Simulation summary

r2SCAN+D4 gives Rb3LuBr4Cl2 (P-1) a mean clamped-ion dielectric constant of 2.564 and a mean long-wavelength refractive index of 1.601.
r2SCAN gives CuMgZnAlTe4 (I-4) a mean clamped-ion dielectric constant of 7.290 and a mean long-wavelength refractive index of 2.700.